MoZr₂GaN₅ in C2/m / DFT-r2SCAN / formation energy -1.1 eV/atom
AlZnAu₄Sc₂ in R-3m / DFT-r2SCAN / formation energy -0.7 eV/atom
VWO4 in Pbcn / r2SCAN+U / formation energy -2.3 eV/atom
Zr₂CN in Pmma / DFT-HSE06 (remark: doubtful: it includes the strain energy of another functional's geometry) / formation energy -1.3 eV/atom
PuRbO₃Cl in P2₁/m / DFT-r2SCAN / formation energy -2.5 eV/atom
alpha-FeSi₂ / DFT-HSE06 (remark: doubtful: it includes the strain energy of another functional's geometry) / formation energy 0.0 eV/atom; vs lab value: formation enthalpy = -77.8 kJ/mol, or -0.269 eV/atom (tetragonal)
Al₆Au₃Co in P3m1 / DFT (LDA) (remark: doubtful: it includes the strain energy of another functional's geometry) / formation energy -0.5 eV/atom
Ru₂TeO₆ in P4₂/mnm / DFT-r2SCAN / formation energy -1.1 eV/atom
1T-PdTe₂ / DFT-HSE06 / formation energy -0.4 eV/atom; vs lab value: formation enthalpy = -75.75 kJ/mol (298.15 K, solution calorimetry)
YbTbS₃ in Cmcm / DFT-r2SCAN / formation energy -2.2 eV/atom
Re₂NiBa₄O₁₂ in R-3m / r2SCAN+U / formation energy -2.6 eV/atom
Sc₄BSe₃ in Cmmm / DFT-r2SCAN / formation energy -1.6 eV/atom
In₂Ga₃P₃Bi₂ in R3m / r2SCAN+SOC / formation energy -0.1 eV/atom
CdHg2Zn2Se5 in I-4m2 / PET-OMat-S (machine-learned potential) / formation energy -0.5 eV/atom
Cu₃BeS₄ in P-43m / GAM / formation energy -0.1 eV/atom
Zn₉Pt₄Ba in I4/mcm / DFT-r2SCAN / formation energy -0.5 eV/atom